DFT results

Q: What does DFT (r2SCAN) give for monoclinic SrCaSe4 (strontium calcium selenide) (C2/m)?
A: The mean first-shell distance ⟨R⟩ for the Se site is 2.649 Å.